Computed values

According to rSCAN, zinc-blende SiGe [F-43m] has a unit-cell volume (8 atoms) of 171.4 Å³.
According to DFT-PBE, Sc2InN3 [P-3m1] has a cell volume V of 71.64 Å³ and a number of atoms in the cell of 6.